Calculated properties

Formula & Space group & Functional & Result \\
\hline
Rb$_{2}$ReBr$_{5}$F & I4mm & r2SCAN+rVV10 & energy above the convex hull 36 meV per atom; cohesive energy 3.45 eV per atom; calculated density 4.72 g/cm3; spin-orbit-corrected formation energy per atom -1.442 eV per atom \\
ordered In$_{0.25}$Ga$_{0.75}$Te & P6$_{3}$mc & r2SCAN+rVV10 & computed smallest direct band-gap energy E$_{g}$,dir 0.87 eV; computed SOC-corrected band gap 0.44 eV \\